First-principles data

Compound & Symmetry & Method & Result \\
\hline
Ca$_{6}$HfS$_{8}$ & Fm$\bar{3}$m & DFT (r2SCAN) & unit cell volume (60 atoms) 1442 Å³ \\
Fe$_{2}$OCl$_{4}$ & C2/m & r2SCAN+rVV10 & unit cell volume (14 atoms) 358.1 Å³ \\
Pt & Im$\bar{3}$m & EAM (force field) & unit cell volume (2 atoms) 30.19 Å³; volume per atom 15.10 Å³ \\
HfZrRh$_{4}$ & F$\bar{4}$3m & MACE-MPA-0 (machine-learned potential) & unit cell volume 397.4 Å³; number of formula units Z 4; volume per atom 16.56 Å³ \\
V$_{4}$InC$_{2}$Sb & P$\bar{6}$m2 & DFT (PBEsol) & conventional cell volume 105.0 Å³; number of atoms in the cell 8 \\
LaPdGeP & P4/nmm & DFT (r2SCAN) & cell volume V 171.9 Å³; number of formula units Z 2; volume per atom 21.49 Å³ \\
Sr3IrI3 & I4132 & r2SCAN+rVV10 & unit cell volume (Z = 8) 2056 Å³; volume per atom 36.72 Å³ \\
PtZr$_{2}$S$_{3}$Se$_{3}$ & P3m1 & r2SCAN+D3(BJ) & unit cell volume (9 atoms) 204.2 Å³ \\
PtSi & C2/m & hybrid DFT (HSE06) & volume of the conventional unit cell (Z = 8) 248.7 Å³ \\
SrTi$_{4}$O$_{8}$ & P$\bar{1}$ & r2SCAN+U & unit-cell volume 186.3 Å³; number of atoms in the cell 13 \\
CSi$_{3}$ & P$\bar{4}$m2 & DFT (LDA) & volume of the conventional unit cell (Z = 1) 57.12 Å³; volume per atom 14.28 Å³ \\
GaNbSi$_{22}$O$_{48}$ & P1 & r2SCAN+rVV10 & cell volume V (72 atoms) 904.3 Å³ \\
Ga$_{2}$Al$_{3}$P$_{2}$As$_{3}$ & Cm & BLYP & volume of the unit cell 477.1 Å³; number of formula units Z 2 \\
AgBiS & P1 & DFT (r2SCAN) & unit cell volume 159.0 Å³; number of atoms in the cell 6 \\
Cs$_{2}$MnSe$_{2}$ & Ibam & r2SCAN+rVV10 & volume of the conventional unit cell (Z = 4) 712.0 Å³ \\
LaZnGe & P4/nmm & hybrid DFT (HSE06) & conventional cell volume (6 atoms) 146.7 Å³; volume per atom 24.44 Å³ \\
defect chalcopyrite ZnGa$_{2}$S$_{4}$ & - & B3LYP & volume of the conventional unit cell 312.5 Å³; number of formula units Z 2 \\
tephroite (Mn$_{2}$SiO$_{4}$) & - & r2SCAN+U, at 300 K with vibrations & unit cell volume (28 atoms) 329.6 Å³; volume per atom 11.77 Å³ \\
C-type Ho$_{2}$O$_{3}$ & - & r2SCAN+rVV10 & conventional cell volume 1156 Å³; number of atoms in the cell 80; volume per atom 14.45 Å³ \\
CsAgCdTe$_{2}$ & I$\bar{4}$m2 & DFT (r2SCAN) & cell volume V (Z = 2) 343.9 Å³ \\
Mg$_{3}$Au$_{2}$Cu & Cmmm & vdW-DF-cx & unit-cell volume (12 atoms) 204.7 Å³ \\
NaSr2(SO4)(SeO4)(OH) & P3121 & DFT (r2SCAN) & unit cell volume 611.5 Å³; number of atoms in the cell 45 \\
NbMo & C2/m & vdW-DF & cell volume V 208.5 Å³; number of atoms in the cell 12 \\
Mg$_{2}$Be$_{3}$S$_{4}$Se & Imm2 & PET-OMAD-S (machine-learned potential) & volume of the conventional unit cell 355.4 Å³; number of formula units Z 2; volume per atom 17.77 Å³ \\